First-principles data

When EuK$_{3}$Ge$_{2}$O$_{7}$ in P6$_{3}$/mmc, no. 194 is calculated with DFT-r2SCAN, the formation energy is -2.19 eV/atom.
When SnAuCu$_{4}$ in C2, no. 5 is calculated with TM (remark: doubtful: it includes the strain energy of another functional's geometry), the formation energy is -0.05 eV/atom.
We ran DFT-r2SCAN on the Ca$_{2}$PI(0001) surface in R$\bar{3}$m, no. 166 (remark: may be polar) and found that its surface energy per unit area is 0.91 J m-2.
We ran r²SCAN+SOC on holes in Cu2GaBS4 in I-4 and found that its (S²σ/τ)_max at T = 300 K is 24 ×10¹⁰ W/(m K² s), its (S²σ/τ)_max at T = 600 K is 50 ×10¹⁰ W/(m K² s) and its (S²σ/τ)_max at T = 900 K is 59 ×10¹⁰ W/(m K² s).
When vacancy-ordered double perovskite SnRb$_{2}$Br$_{6}$ is calculated with r²SCAN+rVV10 and r²SCAN, the Fröhlich polaron constant α of conduction electrons is 2.84, the electron-polaron binding energy E$_{b}$ is 40 meV, the m*$_{pol}$ (electron) is 0.58 m0, the Fröhlich electron-phonon coupling parameter for holes is 6.15 and the average LO phonon energy is 14 meV.
We ran DFT-HSE06 on interstitial Sn in In4Sn3O12 in P1 (remark: further charges may be stable) and found that its (+/0) level relative to the valence band maximum is 2.75 eV and its (+/0) level's depth below the conduction band minimum is 0.00 eV.
We ran DFT-r2SCAN on the (132) surface of BaSc3O5 in Cmcm and found that its surface energy per unit area is 0.78 J m-2.
We ran DFT-r2SCAN on Ir$_{2}$AcBa$_{3}$O$_{9}$ in P6$_{3}$/mmc, no. 194 and found that its magnitude of m$_{s}$(Ir) with SOC is 0.18 μ_B and its net μ$_{spin}$ (SOC) is 0.92 μB per formula unit.
When InZn$_{2}$Pd$_{2}$ in P4/mbm, no. 127 is calculated with DFT-r2SCAN, the mean Bader charge on palladium atoms is -0.63 e, the mean Bader charge on zinc atoms is 0.39 e and the mean Bader charge on indium atoms is 0.47 e.
We ran DFT-r2SCAN on Al$_{6}$MnTi in P4/mmm, no. 123 and found that its density of states at the Fermi level is 0.27 per eV per atom.
When RhY$_{3}$Ge$_{3}$ in C2/m, no. 12 is calculated with DFT-HSE06, the calculated electronic band gap is 0.00 eV.
When AlGeS in R$\bar{3}$m, no. 166 (at 300 K) is calculated with r²SCAN+rVV10, the lattice thermal conductivity κ$_{L}$ of an individual 100 nm crystallite along the a axis is 16 W/m-K, the lattice thermal conductivity κ$_{L}$ of an individual 100 nm crystallite along the b axis is 16 W/m-K and the phonon thermal conductivity in the c direction inside one 100 nm grain is 1.1 W/m-K.
When Mg2SnSe4 in Pnma is calculated with r²SCAN and r²SCAN+rVV10, the ε(0) is 11.1.
We ran WC on Mg$_{3}$SSe$_{2}$ in Immm, no. 71 and found that its cell volume per atom is 19.8 Å³ per atom.
When Fe3Ge2 in R-3m is calculated with DFT-r2SCAN, the calculated electronic band gap is 0.00 eV.
When the In$_{0.8125}$Al$_{0.1875}$As$_{0.5625}$P$_{0.4375}$/In$_{0.8125}$Ga$_{0.1875}$As$_{0.5}$P$_{0.5}$ heterojunction on InP(001) is calculated with HSE06+SOC, the CBO (In$_{0.8125}$Ga$_{0.1875}$As$_{0.5}$P$_{0.5}$ − In$_{0.8125}$Al$_{0.1875}$As$_{0.5625}$P$_{0.4375}$) is -0.176 eV, the VBO (In$_{0.8125}$Al$_{0.1875}$As$_{0.5625}$P$_{0.4375}$ − In$_{0.8125}$Ga$_{0.1875}$As$_{0.5}$P$_{0.5}$) is -0.071 eV, the calculated energy gap of In$_{0.8125}$Al$_{0.1875}$As$_{0.5625}$P$_{0.4375}$ is 1.186 eV and the calculated energy gap of In$_{0.8125}$Ga$_{0.1875}$As$_{0.5}$P$_{0.5}$ is 0.938 eV.